DFT results

Compound & Space group & Method & Result & measured \\
\hline
Sr₂Zn₃Si & Fmmm & r2SCAN & hull distance 34 meV/atom; crystal binding energy relative to isolated atoms 2.46 eV/atom; electronic density of states at the Fermi level N(E_F) 0.39 per eV per atom; unenhanced Sommerfeld coefficient γ 5.52 mJ/(mol K²); ρ 4.53 g cm⁻³ & - \\
YMnNi₄ & Cmmm & r2SCAN & hull distance 6 meV/atom; crystal binding energy relative to isolated atoms 4.65 eV/atom; electronic density of states at the Fermi level N(E_F) 0.58 per eV per atom; unenhanced Sommerfeld coefficient γ 8.22 mJ/(mol K²); ρ 7.52 g cm⁻³ & - \\
Ce₂Pd₂Cd & P4/mbm & r2SCAN & hull distance 0.0 meV/atom; crystal binding energy relative to isolated atoms 4.17 eV/atom; electronic density of states at the Fermi level N(E_F) 0.86 per eV per atom; unenhanced Sommerfeld coefficient γ 10.10 mJ/(mol K²); ρ 8.44 g cm⁻³ & - \\
NbFeB₂ & Pnma & r2SCAN & hull distance 12 meV/atom; crystal binding energy relative to isolated atoms 6.46 eV/atom; electronic density of states at the Fermi level N(E_F) 0.21 per eV per atom; unenhanced Sommerfeld coefficient γ 2.00 mJ/(mol K²); ρ 7.22 g cm⁻³ & - \\
Ca2NiZn2 & C2/m & r2SCAN & hull distance 11 meV/atom; crystal binding energy relative to isolated atoms 2.59 eV/atom; electronic density of states at the Fermi level N(E_F) 0.62 per eV per atom; unenhanced Sommerfeld coefficient γ 7.35 mJ/(mol K²); ρ 4.13 g cm⁻³ & - \\
ordered W₀.₇₅Mo₀.₂₅Cr & P4/mmm & r2SCAN & hull distance 157 meV/atom; crystal binding energy relative to isolated atoms 5.28 eV/atom; electronic density of states at the Fermi level N(E_F) 0.47 per eV per atom; unenhanced Sommerfeld coefficient γ 2.24 mJ/(mol K²); ρ 13.02 g cm⁻³; formation enthalpy with spin-orbit coupling 0.161 eV/atom & - \\
AlB2-type YB₂ & - & r2SCAN & hull distance 0.0 meV/atom; crystal binding energy relative to isolated atoms 6.13 eV/atom; electronic density of states at the Fermi level N(E_F) 0.28 per eV per atom; unenhanced Sommerfeld coefficient γ 2.01 mJ/(mol K²); ρ 5.04 g cm⁻³ & density 5.05 g/cm³ (AlB2 type, calculated from the unit cell) \\
Y₅Si₂Bi & I4/mcm & r2SCAN & hull distance 27 meV/atom; crystal binding energy relative to isolated atoms 4.83 eV/atom; electronic density of states at the Fermi level N(E_F) 0.69 per eV per atom; unenhanced Sommerfeld coefficient γ 12.96 mJ/(mol K²); ρ 5.59 g cm⁻³; formation enthalpy with spin-orbit coupling -0.787 eV/atom & - \\
YMgFe & Cmcm & r2SCAN & hull distance 114 meV/atom; crystal binding energy relative to isolated atoms 3.46 eV/atom; electronic density of states at the Fermi level N(E_F) 0.61 per eV per atom; unenhanced Sommerfeld coefficient γ 4.29 mJ/(mol K²); ρ 4.17 g cm⁻³ & - \\
SrAg₄Sn₂ & P4₂/mnm & r2SCAN & hull distance 71 meV/atom; crystal binding energy relative to isolated atoms 3.03 eV/atom; electronic density of states at the Fermi level N(E_F) 0.49 per eV per atom; unenhanced Sommerfeld coefficient γ 8.05 mJ/(mol K²); ρ 7.88 g cm⁻³; formation enthalpy with spin-orbit coupling -0.201 eV/atom & - \\
VAu & C2/m & r2SCAN & hull distance 107 meV/atom; crystal binding energy relative to isolated atoms 4.09 eV/atom; electronic density of states at the Fermi level N(E_F) 0.60 per eV per atom; unenhanced Sommerfeld coefficient γ 2.84 mJ/(mol K²); ρ 12.97 g cm⁻³; formation enthalpy with spin-orbit coupling -0.059 eV/atom & - \\
Ce₂SnH₂ & I4/mmm & r2SCAN & hull distance 0.0 meV/atom; crystal binding energy relative to isolated atoms 3.95 eV/atom; electronic density of states at the Fermi level N(E_F) 0.23 per eV per atom; unenhanced Sommerfeld coefficient γ 2.65 mJ/(mol K²); ρ 6.82 g cm⁻³; formation enthalpy with spin-orbit coupling -0.778 eV/atom & - \\
YCo₅Ge₃ & Cmcm & r2SCAN & hull distance 82 meV/atom; crystal binding energy relative to isolated atoms 4.63 eV/atom; electronic density of states at the Fermi level N(E_F) 0.47 per eV per atom; unenhanced Sommerfeld coefficient γ 9.90 mJ/(mol K²); ρ 7.62 g cm⁻³ & - \\
Na₄Mn₃TiS₈ & R-3m & r2SCAN & hull distance 14 meV/atom; crystal binding energy relative to isolated atoms 3.91 eV/atom; electronic density of states at the Fermi level N(E_F) 0.24 per eV per atom; unenhanced Sommerfeld coefficient γ 9.0 mJ/(mol K²); ρ 3.13 g cm⁻³ & - \\
Mn3O4F2 & P-1 & r2SCAN+U & hull distance 42 meV/atom; electronic density of states at the Fermi level N(E_F) 0.02 per eV per atom; unenhanced Sommerfeld coefficient γ 0.54 mJ/(mol K²); ρ 4.76 g cm⁻³ & - \\
BaSrCa₄ & P2/m & r2SCAN & hull distance 41 meV/atom; crystal binding energy relative to isolated atoms 2.00 eV/atom; electronic density of states at the Fermi level N(E_F) 0.83 per eV per atom; unenhanced Sommerfeld coefficient γ 11.82 mJ/(mol K²); ρ 2.19 g cm⁻³ & - \\
ScNbH₄ & P4/mmm & r2SCAN & hull distance 18 meV/atom; crystal binding energy relative to isolated atoms 3.81 eV/atom; electronic density of states at the Fermi level N(E_F) 0.27 per eV per atom; unenhanced Sommerfeld coefficient γ 3.84 mJ/(mol K²); ρ 4.72 g cm⁻³ & - \\
CrRh & Pmma & r2SCAN & hull distance 0.0 meV/atom; crystal binding energy relative to isolated atoms 4.62 eV/atom; electronic density of states at the Fermi level N(E_F) 0.85 per eV per atom; unenhanced Sommerfeld coefficient γ 4.00 mJ/(mol K²); ρ 9.53 g cm⁻³ & - \\
Sc₆Rh₇Ga₁₆ & Fm-3m & r2SCAN & hull distance 57 meV/atom; crystal binding energy relative to isolated atoms 4.44 eV/atom; electronic density of states at the Fermi level N(E_F) 0.54 per eV per atom; unenhanced Sommerfeld coefficient γ 36.8 mJ/(mol K²); ρ 7.48 g cm⁻³ & - \\
RhIn₆Ge₂ & P-62m & r2SCAN & hull distance 103 meV/atom; crystal binding energy relative to isolated atoms 3.14 eV/atom; electronic density of states at the Fermi level N(E_F) 0.32 per eV per atom; unenhanced Sommerfeld coefficient γ 6.84 mJ/(mol K²); ρ 7.85 g cm⁻³ & - \\
RuIrZnSn & F-43m & r2SCAN & hull distance 38 meV/atom; crystal binding energy relative to isolated atoms 4.73 eV/atom; electronic density of states at the Fermi level N(E_F) 0.26 per eV per atom; unenhanced Sommerfeld coefficient γ 2.40 mJ/(mol K²); ρ 13.21 g cm⁻³; formation enthalpy with spin-orbit coupling -0.172 eV/atom & - \\
WFe₅Ir₆ & Immm & r2SCAN & hull distance 61 meV/atom; crystal binding energy relative to isolated atoms 6.35 eV/atom; electronic density of states at the Fermi level N(E_F) 0.61 per eV per atom; unenhanced Sommerfeld coefficient γ 17.3 mJ/(mol K²); ρ 16.46 g cm⁻³; formation enthalpy with spin-orbit coupling -0.177 eV/atom & - \\
Cs₂Pa₂PuTe₆ & C2/m & r2SCAN+rVV10 & hull distance 20 meV/atom; crystal binding energy relative to isolated atoms 4.34 eV/atom; electronic density of states at the Fermi level N(E_F) 0.53 per eV per atom; unenhanced Sommerfeld coefficient γ 13.6 mJ/(mol K²); ρ 6.02 g cm⁻³; formation enthalpy with spin-orbit coupling -1.231 eV/atom & - \\
Y₄ScP₅ & I4/m & r2SCAN & hull distance 22 meV/atom; crystal binding energy relative to isolated atoms 5.56 eV/atom; electronic density of states at the Fermi level N(E_F) 0.08 per eV per atom; unenhanced Sommerfeld coefficient γ 1.9 mJ/(mol K²); ρ 4.16 g cm⁻³ & - \\